[r2SCAN + SOC] YbZn2Sb2 (P-3m1, #164) (remark: The undoped crystal's own electrons and holes change the coefficient by 10 μV/K or more up to 10²¹ per cm³ at 300 K, up to 10²¹ at 600 K and up to 10²¹ at 900 K, and the second set's often at heavier doping and lower temperature too. Those values, of which some even have their sign reversed, hang on the overlap, and on giving electrons and holes the same relaxation time. r2SCAN can close a real gap): intrinsic Seebeck coefficient along the a axis at 300 K = -49 uV/K, intrinsic Seebeck coefficient along the a axis at 600 K = -65 uV/K, intrinsic Seebeck coefficient along the a axis at 900 K = -73 uV/K, undoped thermopower at 300 K with ∇T along c = -26 uV/K, undoped thermopower at 600 K with ∇T along c = -46 uV/K, undoped thermopower at 900 K with ∇T along c = -47 uV/K